{"formula": "GaNbO4", "sg": "P1, No. 1", "case": "P1-ordered, unlike-pair fraction 65%", "xc": "DFT (PBEsol)", "remark": "doubtful: it relaxed to a cell whose proportions differ from the given one's by over 8%", "total-energy difference E − E(ordered C2/m) [meV atom⁻¹]": 61.27}